1. Na3CeU3Se8 (R-3m): r²SCAN+rVV10 formation enthalpy -1.64 eV atom⁻¹
2. Sc4TaNb3O16 (C2): DFT (PBEsol) formation enthalpy -3.21 eV atom⁻¹
3. Ti2Pd3 (Cmcm): DFT (r2SCAN) formation enthalpy -0.62 eV atom⁻¹
4. Rb3Sb2Br9 (P-3m1): vdW-DF2 formation enthalpy -1.20 eV atom⁻¹